DFT results

NbMnSi (Pnma)
functional: DFT-r2SCAN
d ln μ/d ln V of the magnetic moment μ: 1.93
bulk modulus: 184 GPa

Hf2ZrZn9 (R-3m)
functional: DFT-r2SCAN
d ln μ/d ln V of the magnetic moment μ: 0.66
bulk modulus: 119 GPa

MnGa2 (P4/mmm)
functional: DFT-r2SCAN
d ln μ/d ln V of the magnetic moment μ: 1.85
bulk modulus: 81.3 GPa

Yb2Ru3Ga10 (P4/mbm)
functional: DFT-r2SCAN
d ln μ/d ln V of the magnetic moment μ: -0.84
bulk modulus: 120 GPa

CrSnV3Te8 (R3m)
functional: r2SCAN+rVV10
d ln μ/d ln V of the magnetic moment μ: 0.45
bulk modulus: 43.8 GPa

LaCoRuO6 (P312)
functional: r2SCAN+U
d ln μ/d ln V of the magnetic moment μ: 0.00
bulk modulus: 148 GPa

Ti2CrCoRh2Al2 (P-4m2)
functional: DFT-r2SCAN
d ln μ/d ln V of the magnetic moment μ: 1.58
bulk modulus: 172 GPa

Cr3Ni2N (P4132)
functional: DFT-r2SCAN
d ln μ/d ln V of the magnetic moment μ: 1.91
bulk modulus: 155 GPa

LaFe4Ga8 (I4/mmm)
functional: DFT-r2SCAN
d ln μ/d ln V of the magnetic moment μ: 1.15
bulk modulus: 97.9 GPa

Fe2Pt3Au (P4/mmm)
functional: DFT-r2SCAN
d ln μ/d ln V of the magnetic moment μ: 0.39
bulk modulus: 206 GPa

Pd8Cu3 (C2/m)
functional: DFT-r2SCAN
d ln μ/d ln V of the magnetic moment μ: 2.23
bulk modulus: 177 GPa

Mn2Co2Ni2InAl (P-4m2)
functional: DFT-r2SCAN
d ln μ/d ln V of the magnetic moment μ: 0.43
bulk modulus: 160 GPa